Calculated properties

With r2SCAN, we obtain for cesium rubidium iodide (CsRb₂I₃) [P3̄m1] a unit cell volume of 320.0 Å³ and a number of atoms in the cell of 6. With MS1, we obtain for Mg₄HgSeTe₄ [Imm2] a volume of the unit cell of 658.9 Å³, a number of formula units Z of 2 and a volume per atom of 32.94 Å³. Calculations on plutonium tungsten boride (PuWB₄) [Pbam] with r2SCAN yield a cell volume V of 257.0 Å³ and a number of atoms in the cell of 24. Calculations on cesium zirconium oxide (Cs₂ZrO₃) [Cmc2₁] with r2SCAN yield a cell volume V (Z = 4) of 627.1 Å³. With SOGGA, we obtain for Fr₅Cl₂I₃ [C2/m] a volume of the conventional unit cell of 1032 Å³ and a number of formula units Z of 2. With r2SCAN+U, we obtain for Ba2VF8 [C2/m] a cell volume (Z = 2) of 339.9 Å³. Calculations on Y4Co3Ga16 [P4/mmm] with r2SCAN yield a unit cell volume (Z = 1) of 393.8 Å³ and a volume per atom of 17.12 Å³. Calculations on ordered BaLaSi₀.₅Ge₁.₅ [Cm] with PBEsol yield a unit cell volume of 458.4 Å³ and a number of atoms in the cell of 16. With HSE06, we obtain for the V-Cr compound VCr₂ [C2/m] a unit-cell volume of 140.0 Å³ and a number of atoms in the cell of 12. Calculations on VNi14Al [P4/mmm] with r2SCAN yield a unit-cell volume of 171.7 Å³ and a number of formula units Z of 1. Calculations on the Ir-Ag-Cu compound Ir₉Ag₂Cu [Pm] with PBEsol yield a conventional cell volume of 171.2 Å³, a number of formula units Z of 1 and a volume per atom of 14.26 Å³. With LDA, we obtain for BeCd2Te3 [Cmc21] a volume of the conventional unit cell (Z = 4) of 678.3 Å³. Calculations on the Pd-Tl compound Pd₄Tl₃ [R3̄] with PBEsol yield a conventional cell volume (hexagonal axes, Z = 6) of 763.8 Å³. Calculations on B-type Sc2O3 [C2/m] with r2SCAN yield a volume of the conventional unit cell of 332.1 Å³, a number of atoms in the cell of 30 and a volume per atom of 11.07 Å³. With r2SCAN, we obtain for SnPbGeTe₃ [Cc] a unit cell volume of 782.9 Å³ and a number of atoms in the cell of 24. Calculations on the La-Mo compound LaMo₅ [P4/mmm] with r2SCAN yield a unit cell volume (6 atoms) of 109.1 Å³. Calculations on radium platinum silicide (RaPtSi) [P2₁3] with r2SCAN yield a unit cell volume of 310.6 Å³ and a number of atoms in the cell of 12. Calculations on Sr₂Pt₈SbP₁₁ [P1] with r2SCAN yield a volume of the unit cell of 395.5 Å³ and a number of formula units Z of 1. With r2SCAN, we obtain for the Sc-Zr-Rh compound Sc₃ZrRh [C2/m] a unit cell volume (20 atoms) of 421.4 Å³. Calculations on lithium gallium vanadium oxide (LiGaVO₄) [C2/c] with PBE+U yield a volume of the unit cell (28 atoms) of 297.6 Å³. With r2SCAN+U, we obtain for cesium sodium iron oxide (CsNaFeO₃) [Cmcm] a cell volume (24 atoms) of 366.5 Å³. With r2SCAN, we obtain for MnPd5 [Cmmm] a conventional cell volume (Z = 2) of 178.5 Å³. Calculations on cadmium magnesium phosphide (Cd₃Mg₃P₄) [P4̄2m] with PBE yield a unit cell volume of 230.2 Å³ and a number of formula units Z of 1. With HSE06, we obtain for the Ba-Mg-Zn compound Ba₄Mg₃Zn [P4/mmm] a unit cell volume of 322.4 Å³ and a number of formula units Z of 1. Calculations on hP12-WB₂ with PET-OMat-S (machine-learned potential) yield a conventional cell volume of 110.8 Å³, a number of formula units Z of 4 and a volume per atom of 9.236 Å³. Calculations on the Mn-Fe compound MnFe₄ [P1̄] with MEAM (force field) yield a unit cell volume (Z = 1) of 59.12 Å³. Calculations on magnesium cobalt zinc oxide (MgCo₃Zn₄O₈) [P3m1] with PBE+U yield a cell volume V (16 atoms) of 197.1 Å³ and a volume per atom of 12.32 Å³. With BEEF-vdW, we obtain for Ga₃BN₃P [Cm] a conventional cell volume (Z = 2) of 196.8 Å³. With PBE, we obtain for the Li-Mg-Au-Sn compound LiMgAuSn [F4̄3m] a unit-cell volume (Z = 4) of 306.1 Å³ and a volume per atom of 19.13 Å³. With SevenNet-0+D3(BJ) (machine-learned potential), we obtain for Be2Sn2P3As [C2] a volume of the unit cell of 318.0 Å³ and a number of formula units Z of 2. Calculations on rock-salt SrO [Fm3̄m] with vdW-DF2 yield a volume of the conventional unit cell of 146.9 Å³ and a number of formula units Z of 4. With RPBE, we obtain for Hf₂N₂S [P6₃/mmc] a volume of the conventional unit cell (Z = 2) of 146.3 Å³.